| Crystal | Space group | Case | Theory | Result |
|---|---|---|---|---|
| AlPoAt | Pnma | Be on Al's site | r2SCAN+rVV10, against HSE06's band edges | defect's acceptor level, above the valence-band top 0.49 eV; defect's deepest level, from the nearer band edge 0.49 eV; defect's classical barrier to capture 1.77 eV |
| Hf$_{2}$(CN$_{2}$)N$_{2}$ | P$\bar{3}$m1, no. 164 | titanium substituting for hafnium | r2SCAN, against HSE06's band edges | defect's acceptor level, above the valence-band top 3.24 eV; peak of the defect's emission 2.55 eV; defect's classical barrier to capture 2.35 eV |